| Crystal | Symmetry | System | Theory | Remark | Result |
|---|---|---|---|---|---|
| C13H13CuN3O3 | P21 | - | r2SCAN+rVV10 | - | Pugh's ratio B/G 2.21; longitudinal sound velocity 3.56 km s⁻¹; shear sound velocity 1.89 km s⁻¹; mean sound speed 2.12 km s⁻¹; Debye temperature 294 K; theoretical minimum κL 0.89 W/mK |
| hexagonal BaZnSn | P6_3/mmc | free holes | r2SCAN + SOC | The undoped crystal's own electrons and holes change the coefficient by 10 μV/K or more up to 10²⁰ per cm³ at 300 K, up to 10²⁰ at 600 K and up to 10²¹ at 900 K, and the second set's often at heavier doping and lower temperature too. Those values, of which some even have their sign reversed, hang on the overlap, and on giving electrons and holes the same relaxation time. r2SCAN can close a real gap | thermopower S with 1e+19 carriers/cm³ at room temperature -6 μV K⁻¹; thermopower S with 1e+21 carriers/cm³ at room temperature 14 μV K⁻¹ |
| RhB | F-43m | - | HSE06+D3 | - | volume per atom 12 Å3/atom |
| Ag2ScAlO4 | P2/m | 1 + 1 superlattice | r²SCAN | - | conduction-band effective mass 0.54 m_0 |
| tetragonal Ta2Pd9Au | P4/mmm | - | r²SCAN | - | average volume of tantalum atoms by Bader partitioning 12.8 Å3; average volume of palladium atoms by Bader partitioning 15.6 Å3; average volume of gold atoms by Bader partitioning 18.0 Å3 |
| tetragonal ThNBr (thorium nitride bromide) | P4/nmm | point defect N_i | HSE06 | further charges may be stable | (-1/-3) defect level above the top of the valence band 3.40 eV; (-1/-3) defect level below the bottom of the conduction band 0.23 eV |
| CdHg4Zn2Te7 | Imm2 | Bi substituting for Te (site 3 of 7), 1 in 14 | rMS-RPBEl | doubtful: it includes the strain energy of another functional's geometry | substitutional energy 1.4 eV |
| amorphous AlN | - | - | r2SCAN+rVV10 | a learned potential made the glass | ρ 3.09 g/cm³ |
| trigonal Y2Se | P-3m1 | - | HSE06 | - | max abs(m) in Y atomic spheres 0.23 μB |
| trigonal CaVSeO6 | P-31c | - | HSE06 | - | calculated minimum direct band gap 2.83 eV |
| rhombohedral K2MnGeF6 | R-3 | - | r2SCAN+U | - | enthalpy of formation -2.7 eV per atom |
| hexagonal Ta3VSe6 | P6_322 | - | r²SCAN | - | enthalpy of formation -1.0 eV per atom |